Calculated properties

Calculations on ordered BaMg0.5Cd1.5Sb2 in No. 21 with LDA (remark: doubtful: it includes the strain energy of another functional's geometry) yield an excess enthalpy over a mechanical mixture of I4/mmm BaMg2Sb2 and I4/mmm BaCd2Sb2 of -7.518 meV atom⁻¹.